Computed values

At the PBEsol+DMFT at 600 K with a fixed double counting level, KNi2S2 (I4/mmm) (double counting: fixed, kelvin: 600) shows a magnetic-ion PDOS normalized to the total DOS at the poorer DMFT gap edge (0 when the gap is absent or determined by a wide band) of 0.0 %.
According to r²SCAN, of the electrons alone, at long wavelengths, hexagonal InSmO3 (P63cm, no. 185) has an index of refraction of 2.036 and a linear birefringence of 0.021.
According to HSE, cubic ordered CdTe0.25Se0.75 (P-43m, no. 215) has a theoretical smallest valence-to-conduction band gap at the same k-point of 1.452 eV.
According to HSE, cubic MoSnO4 (P213, no. 198) has a theoretical smallest direct band-gap energy Eg,dir of 3.85 eV.
According to Boltzmann equation in PET-MAD, on a structure that the potential relaxed and DFT didn't, rhombohedral GaAsO3 (R-3, no. 148) (temperature: 300) has a mean lattice thermal conductivity κL at 300 K (BTE, machine learning potential) of 13.11 W m-1 K-1, a directionally averaged lattice thermal conductivity κL of the isotopically pure crystal at 300 K from the phonon BTE with an ML potential of 13.15 W m-1 K-1, a phonon ⟨Γ/ω⟩ at 300 K (MLIP, BTE) of 1.6 %, a coherence (tunnelling) conductivity normalised to total κL at 300 K (BTE, MLIP force constants) of 4 %, a fractional four-phonon scattering rate Γ4/Γ_tot of heat-carrying phonons at 300 K from the Boltzmann transport equation (BTE) using an ML interatomic potential of 3 % and a MLIP-BTE mean free path Λ50 at 50% thermal conductivity accumulation at 300 K of 72.4 nm.
According to PBEsol, harmonic, AlB2-type Al2Th has a minimum PBEsol ω_opt at Γ (< 0 if imaginary) of 148 cm^-1, a PBEsol maximum zone-center phonon frequency without the nonanalytic term of 395 cm^-1, a lowest cell-doubling zone-boundary phonon frequency from PBEsol (imaginary frequencies given as negative) of 46 cm^-1, a PBEsol frequency of the most unstable phonon mode (negative, or 0 if no mode is unstable) of 0 cm^-1, a PBEsol highest phonon frequency ω_max of 408 cm^-1 and a centroid of the PBEsol phonon density of states of 202 cm^-1.
At the r²SCAN+rVV10 level, orthorhombic Ni4RbO8 (Cmcm, no. 63) shows a D_calc of 4.09 g/cm^3, an energy relative to competing phases of 1 meV/atom, a cohesive energy of 4.49 eV/atom and a N(EF) of 0.15 per eV per atom.
According to r²SCAN+D3, Mg(OH)Cl (P21/m) has a ΔEf of -2.07 eV/atom. Measurements on Mg(OH)Cl (phase not stated) find a formation enthalpy of -191.3 kcal/mol (298 K).
According to HSE, rhombohedral Bi3MgScLi4 (R3m, no. 160) has a theoretical bandgap of 0.35 eV.
At the r²SCAN+rVV10 with independent particles and r²SCAN+rVV10's gap level, trigonal Ge3SbTe4I (P3m1, no. 156) (gap: own, wavelength: 589, thickness: 500) shows an ε∞ (IPA) of 36.70.
At the r²SCAN+rVV10 level, BeNiS2 (P-4m2) shows a D_calc of 3.67 g/cm^3, an energy relative to competing phases of 63 meV/atom and a cohesive energy of 4.55 eV/atom.
At the r²SCAN level, rhombohedral TcK2H9 (R32, no. 155) shows a net Bader charge of hydrogen of -0.30 e.
At the HSE level, tetragonal BiTlF4 (P4/mmm, no. 123) shows a theoretical smallest direct band-gap energy Eg,dir of 5.05 eV.
According to GGA-PBEsol, rhombohedral WVTaC2 (R3m, no. 160) has a V/N of 11.3 Å³/atom.
At the r²SCAN level, tetragonal PdIrCo2Fe4 (P4/mmm, no. 123) shows a magnetic moment per atom of 2.21 μB per atom.
At the r²SCAN level, orthorhombic ordered Cs0.75Rb0.25Pb (Pmn21, no. 31) shows a ΔEf of -0.38 eV/atom.